## Ga7AlAs8 (space group F-43m), As vacancy, site 16e at 0.88 0.88 0.88
r2SCAN with HSE06 band edges results
remark: further charges may be stable
transition level above valence band (+3/+1): 0.04 eV
transition level below conduction band (+3/+1): 1.43 eV
transition level above valence band (+1/-1): 0.76 eV
transition level below conduction band (+1/-1): 0.70 eV
transition level above valence band (-1/-3): 1.17 eV
transition level below conduction band (-1/-3): 0.29 eV

## ordered Ga<sub>0.75</sub>Al<sub>0.25</sub>P (space group #215), Al vacancy defect
HSE06 results
transition level above valence band (+3/+1): 0.59 eV
transition level below conduction band (+3/+1): 1.70 eV
transition level above valence band (+1/-2): 1.16 eV
transition level below conduction band (+1/-2): 1.13 eV
transition level above valence band (-2/-3): 1.36 eV
transition level below conduction band (-2/-3): 0.93 eV

## pseudowollastonite-type BaGeO3 (space group C2/c), K on Ba's site, site 4c at 0.25 0.25 0
DD-RSH-CAM results
remark: further charges may be stable
transition level above valence band (0/-1): 2.72 eV
transition level below conduction band (0/-1): 5.02 eV

## BaN<sub>8</sub>OSi<sub>6</sub> (space group #44), Ba vacancy defect
HSE06 results
transition level above valence band (-1/-2): 1.28 eV
transition level below conduction band (-1/-2): 4.35 eV